Simulation summary

NbMo3S2Se6 (P-6m2), Te substituting for Se (site 3 of 3), 1 in 18
functional: r2SCAN+D3(BJ)
lattice constant a: 3.313 Å
lattice constant c: 25.77 Å
mean distance from the doped site to its 3 nearest neighbours: 2.698 Å
change in volume per atom: 1.113 %